With r²SCAN shifted to the HSE06 gap, we obtain for SrPbTeO6 (P-31c) a refractive index at long wavelengths of 1.89, an electronic permittivity of 3.59, a refractive index at 589 nm of 1.94, a birefringence at long wavelengths of 0.095, a birefringence at 589 nm of 0.105 and a Abbe number of 25. Calculations on NbMg₅O₆ (No. 12) with vdW-DF-cx (remark: doubtful: it includes the strain energy of another functional's geometry) yield a formation energy of -2.48 eV/atom. With AM05, we obtain for CuAgPt (No. 107) a volume of 14.3 Å³/atom. With r²SCAN+rVV10, we obtain for C2H8N4O4Se (P-1) an elastic constant (C45) of 4.7 GPa, an elastic constant (C46) of -2.4 GPa and an elastic constant (C56) of -5.4 GPa. With r²SCAN+rVV10, we obtain for C₁₁H₁₂O₆ (No. 2) an electrons per atom (filled shells, C 2p) of 2.6, a band centre from the valence band top (filled shells, C 2p) of -5.40 eV, an electrons per atom (filled shells, H 1s) of 0.6, a band centre from the valence band top (filled shells, H 1s) of -5.76 eV, an electrons per atom (filled shells, O 2p) of 4.5 and a band centre from the valence band top (filled shells, O 2p) of -4.62 eV. Calculations on HgMn₃S₂Te₂ (No. 156) with HSE06 hybrid DFT (remark: not the ground state) yield a calculated band gap of 0.90 eV. With r2SCAN meta-GGA, we obtain for CaP (No. 189) (at T = 600 K) a lattice thermal conductivity of 4.2 W/(m K), an isotopically pure lattice thermal conductivity of 4.2 W/(m K), a lattice thermal conductivity in 100 nm grains of 3.3 W/(m K), a lattice thermal diffusivity of 2.5 mm²/s, an isochoric heat capacity of 1.68 MJ/(m³ K) and a heat capacity weighted anharmonic linewidth percent of frequency of 2.6. Calculations on Ge–Si–Te–Se glass (26 at.% Ge, 18 at.% Si, 19 at.% Te and 37 at.% Se) with r²SCAN+rVV10 (remark: a learned potential made the glass) yield a harmonic heat capacity (100 K) of 0.209 J/(g K), a harmonic heat capacity (150 K) of 0.251 J/(g K), a harmonic heat capacity (200 K) of 0.275 J/(g K), a harmonic heat capacity (250 K) of 0.289 J/(g K), a harmonic heat capacity (300 K) of 0.298 J/(g K) and a harmonic heat capacity (400 K) of 0.308 J/(g K).